r2SCAN+rVV10 run on monoclinic ordered AgAlTe0.5Se1.5 (C2, no. 5) finished: highest phonon frequency = 382 cm-1, highest longitudinal phonon frequency at gamma = 382 cm-1, mean phonon frequency = 165 cm-1, Debye temperature of the mean phonon frequency = 316 K, widest phonon gap = 110 cm-1, zero point energy = 30.6 meV/atom
r2SCAN with HSE06 band edges run on triclinic SrWON2 (P1, no. 1), S-on-N substitution, site 1a at 0.26 0.71 0.74, in equilibrium with the phases into which the crystal would decompose (remark: further charges may be stable) finished: formation energy with Fermi level at valence band top (charge +1) = 1.63 eV, formation energy with Fermi level at valence band top (charge 0) = 2.89 eV, formation energy with Fermi level at valence band top (charge -1) = 4.04 eV
DFT-r2SCAN run on orthorhombic SrGa2As2O7 (Pnma, no. 62) finished: density = 4.24 g/cm³, energy above competing phases = 12 meV/atom, cohesive energy = 4.76 eV/atom
r2SCAN+rVV10 run on Tl2O2BrCl (Pmm2) finished: electron mass (along a) = 0.21 m_e, electron mass (along b) = 0.26 m_e, electron mass (along c) = 0.29 m_e
r2SCAN+rVV10 and r2SCAN run on triclinic SeS2 (P1, no. 1) finished: largest longitudinal e = 0.17 C/m², largest longitudinal d = 10.6 pC/N, largest shear d = 14.0 pC/N, size of hydrostatic d = 4.1 pC/N, largest longitudinal g = 204 mV m/N, largest thickness coupling k2 = 2.8 %
r2SCAN+U run on ZnMn2O4 (I41/amd), at 600 K finished: lattice thermal conductivity = 8.8 W/(m K), isotopically pure lattice thermal conductivity = 8.8 W/(m K), lattice thermal conductivity in 100 nm grains = 5.9 W/(m K), lattice thermal diffusivity = 2.5 mm²/s, isochoric heat capacity = 3.55 MJ/(m³ K), heat capacity weighted anharmonic linewidth percent of frequency = 3.1
PET-OMat-S (machine-learned potential) run on trigonal BeZnSeTe (P3m1, no. 156), at 1 GPa finished: volume = 22.8 Å³/atom
DFT-r2SCAN run on tetragonal CuHg2BSe4 (I-4, no. 82) finished: mean on site force constant (Cu) = 63 N/m, mean on site force constant (Hg) = 62 N/m, mean on site force constant (B) = 167 N/m, mean on site force constant (Se) = 144 N/m
DFT-r2SCAN run on shcherbinaite (V2O5), vanadium 2p core state, reference: vanadium, in space group 229 finished: binding energy from the valence band top = 514.54 eV, binding energy shift = 2.44 eV, initial state part of the shift = 0.74 eV, screening part of the shift = 1.70 eV
DFT-HSE06 run on (10-10)-oriented HoD3-type SmH3 surface, H termination above SmH2, from the bulk band edges (remark: 4f levels left out) finished: surface ionization energy = 2.85 eV
r2SCAN+U run on cubic BaSrMgWO6 (F-43m, no. 216) finished: bulk modulus = 140 GPa
r2SCAN + SOC run on orthorhombic Cs2Ni3Se4 (Fmmm, no. 69) (remark: The undoped crystal's own electrons and holes change the coefficient by 10 μV/K or more up to 10¹⁸ per cm³ at 600 K and up to 10¹⁹ at 900 K, and the second set's often at heavier doping and lower temperature too. Those values, of which some even have their sign reversed, hang on the gap, and on giving electrons and holes the same relaxation time. r2SCAN usually makes a gap too narrow. HSE06 gives these bands a gap of 1.93 eV) finished: undoped Seebeck coefficient (600 K) = -187 μV/K, undoped Seebeck coefficient (900 K) = -201 μV/K